Calculated properties

We ran rVV10 on Y2ZnPd3 (R-3m) and found that its volume of the conventional unit cell (hexagonal axes, Z = 3) is 347.8 Å³.
When MgCd2Te3 (Cc) is calculated with r2SCAN meta-GGA, the volume of the conventional unit cell is 833.8 Å³, the number of formula units Z is 4 and the volume per atom is 34.74 Å³.
We ran GGA-PBEsol on ScPS2Se2 (C2) and found that its volume of the conventional unit cell is 286.6 Å³ and its number of atoms in the cell is 12.
We ran r2SCAN meta-GGA on Tl2Ga4Te9 (P4/m) and found that its volume of the conventional unit cell is 488.1 Å³, its number of formula units Z is 1 and its volume per atom is 32.54 Å³.
When CuAlCl4 (P-42c) is calculated with r2SCAN+rVV10, the volume of the conventional unit cell (Z = 2) is 280.4 Å³.
We ran GGA-PBE on Sc3InN4 (P-43m) and found that its volume of the conventional unit cell (8 atoms) is 119.8 Å³.
When NaBF4 (P21/m) is calculated with r2SCAN meta-GGA, the volume of the conventional unit cell (Z = 2) is 138.2 Å³.
We ran r2SCAN meta-GGA on CrFeP (Pnma) and found that its volume of the conventional unit cell is 137.4 Å³ and its number of atoms in the cell is 12.
When In2SbBi (P21/m) is calculated with GGA-PBEsol, the volume of the conventional unit cell is 227.5 Å³ and the number of formula units Z is 2.
We ran SCAN on Mg4CdSnS6 (P2/m) and found that its volume of the conventional unit cell (Z = 1) is 229.4 Å³ and its volume per atom is 19.12 Å³.
We ran HSE06+D3 on Zr2TiPtS8 (P2/m) and found that its volume of the conventional unit cell is 254.4 Å³ and its number of formula units Z is 1.
We ran r2SCAN+rVV10 on PdAuIn2 (Cmcm) and found that its volume of the conventional unit cell (Z = 4) is 302.2 Å³.
When ordered In0.5Ga0.25Al0.25Sb0.25As0.75 (Cm) is calculated with PET-OMat-S (machine-learned potential), the volume of the conventional unit cell (16 atoms) is 451.2 Å³ and the volume per atom is 28.20 Å³.
We ran r2SCAN meta-GGA on SrTiSi2O7 (Cmcm) and found that its volume of the conventional unit cell is 548.2 Å³, its number of atoms in the cell is 44 and its volume per atom is 12.46 Å³.
We ran MACE-MPA-0+D3(BJ) (machine-learned potential) on atokite (Pd3Sn) and found that its volume of the conventional unit cell (Z = 1) is 64.17 Å³.
We ran GGA-PBEsol on BeGeP2 (R3m) and found that its volume of the conventional unit cell (hexagonal axes) is 208.3 Å³, its number of formula units Z is 3 and its volume per atom is 17.36 Å³.
When Sn3O2Br2 (C2/m) is calculated with r2SCAN+rVV10, the volume of the conventional unit cell is 675.1 Å³, the number of formula units Z is 4 and the volume per atom is 24.11 Å³.
We ran MS-B86bl on ScPo (P63/mmc) (remark: doubtful: it relaxed to a cell whose proportions differ from the given one's by over 8%) and found that its volume of the conventional unit cell (4 atoms) is 112.1 Å³.
When BaLaCuSe3 (Cmcm) is calculated with r2SCAN meta-GGA, the volume of the conventional unit cell is 675.4 Å³ and the number of atoms in the cell is 24.
We ran r2SCAN+rVV10 on CrSb2S4I (C2/m) and found that its volume of the conventional unit cell is 389.9 Å³ and its number of atoms in the cell is 16.
When Bi2VTe4 (R-3m) is calculated with r2SCAN+rVV10, the volume of the conventional unit cell (hexagonal axes) is 663.6 Å³ and the number of atoms in the cell is 21.
We ran r2SCAN meta-GGA on ScFeZn4 (F-43m) and found that its volume of the conventional unit cell (Z = 4) is 354.0 Å³.
When Hf4CO (Cmmm) is calculated with GGA-PBEsol, the volume of the conventional unit cell (Z = 2) is 185.7 Å³.
When Hg3SbBr2Cl (Pm) is calculated with r2SCAN+rVV10, the volume of the conventional unit cell is 227.2 Å³, the number of formula units Z is 1 and the volume per atom is 32.46 Å³.